{"formula": "alpha-Ti", "sg": "P63/mmc", "xc": "HSE06 hybrid DFT", "volume of the conventional unit cell (2 atoms) [Å³]": 34.37}
{"formula": "Sc₃MgSe", "sg": "Cmmm", "xc": "GGA-PBEsol", "volume of the unit cell [Å³]": 483.7, "number of atoms in the cell": 20}
{"formula": "ZrNb6C2N5", "sg": "Imm2", "xc": "SevenNet-0 (machine-learned potential)", "cell volume (28 atoms) [Å³]": 319.8}
{"formula": "CuHg2GaS4", "sg": "I-4", "xc": "HISS", "cell volume V [Å³]": 348.4, "number of atoms in the cell": 16}
{"formula": "InCdRh", "sg": "Imma", "xc": "MACE-MPA-0 (machine-learned potential)", "unit cell volume (Z = 4) [Å³]": 260.8}
{"formula": "PbCuRh₂", "sg": "Fm-3m", "xc": "r2SCAN meta-GGA", "unit cell volume (16 atoms) [Å³]": 245.4}
{"formula": "GaSr₃O", "sg": "Pm-3m", "xc": "DFT-LDA", "unit cell volume [Å³]": 125.7, "number of atoms in the cell": 5, "volume per atom [Å³]": 25.14}
{"formula": "Nb₃CN₂", "sg": "Amm2", "xc": "PET-OMat-S (machine-learned potential)", "conventional cell volume (12 atoms) [Å³]": 143.2}
{"formula": "NbPt2S3Se3", "sg": "P3m1", "xc": "optB86b-vdW", "volume of the unit cell (9 atoms) [Å³]": 182.1, "volume per atom [Å³]": 20.24}
{"formula": "MnPb₂TeO₆", "sg": "C2/m", "xc": "r²SCAN+U", "volume of the unit cell [Å³]": 266.8, "number of formula units Z": 2}
{"formula": "Ca2NiCuSn4", "sg": "Amm2", "xc": "r2SCAN meta-GGA", "unit cell volume (16 atoms) [Å³]": 374.3}
{"formula": "Cu₂La₂Si", "sg": "Cmmm", "xc": "r2SCAN meta-GGA", "conventional cell volume [Å³]": 220.5, "number of formula units Z": 2}
{"formula": "PdBaSi", "sg": "P2₁3", "xc": "r2SCAN meta-GGA", "unit cell volume [Å³]": 301.2, "number of formula units Z": 4}
{"formula": "AuMn₂KAs₂", "sg": "I4mm", "xc": "r²SCAN+rVV10", "cell volume V [Å³]": 287.0, "number of atoms in the cell": 12}
{"formula": "CsInSe", "sg": "C2/m", "xc": "AM05", "unit cell volume (12 atoms) [Å³]": 496.8}
{"formula": "GaNb₃C", "sg": "Cmcm", "xc": "GGA-PBEsol", "unit-cell volume (20 atoms) [Å³]": 291.1, "volume per atom [Å³]": 14.55}